Simulation summary

| Compound | Symmetry | Method | Result |
|---|---|---|---|
| Hg₂BaSi₂Te₇ | Pc | DFT-PBEsol | conventional cell volume (Z = 2) 794.7 Å³; volume per atom 33.11 Å³ |
| MoSiC₂ | P3m1 | MACE-MPA-0 (machine-learned potential) | unit cell volume (8 atoms) 92.14 Å³; volume per atom 11.52 Å³ |
| rock-salt NaCl | Fm-3m | DFT (r2SCAN) | unit cell volume (Z = 4) 174.3 Å³ |
| NiZr₂S₄ | Cm | BEEF-vdW | cell volume 276.4 Å³; number of atoms in the cell 14 |
| Au₄PdY | F4̄3m | PET-MAD-S 1.6 (machine-learned potential) | volume of the conventional unit cell 458.8 Å³; number of atoms in the cell 24 |
| Sr₃SeO₆ | P2₁/c | DFT (r2SCAN) | volume of the conventional unit cell (Z = 2) 276.8 Å³; volume per atom 13.84 Å³ |
| D022 TaAl3 | I4/mmm | DFT-PBE | volume of the unit cell 127.4 Å³; number of formula units Z 2 |
| NaTlO2 | R-3m | DFT (r2SCAN) | volume of the unit cell (hexagonal axes) 161.2 Å³; number of formula units Z 3 |
| B₂NP | Cm | DFT-PBEsol | unit cell volume (Z = 6) 205.8 Å³ |
| PtPd₃CoFe₅ | Pmm2 | DFT (r2SCAN) | unit cell volume 133.6 Å³; number of formula units Z 1 |
| double perovskite TaScCa₂O₆ | - | DFT (r2SCAN) | cell volume V (Z = 2) 243.8 Å³; volume per atom 12.19 Å³ |
| Ir5Si3 | Cmmm | DFT (r2SCAN) | unit cell volume 215.6 Å³; number of atoms in the cell 16 |
| CaAl2Ga2O7 | P-1 | DFT (r2SCAN) | unit cell volume 311.1 Å³; number of formula units Z 2; volume per atom 12.96 Å³ |
| TaRuPtNi | Pmmm | DFT-PBEsol | cell volume V 55.47 Å³; number of formula units Z 1 |
| NaAg2Cl3 | I4/mmm | PET-OMat-S+D3(BJ) (machine-learned potential) | unit-cell volume 252.8 Å³; number of atoms in the cell 12 |
| Mg₂AsN₃ | Cc | hybrid DFT (HSE06) | unit-cell volume 283.2 Å³; number of formula units Z 4; volume per atom 11.80 Å³ |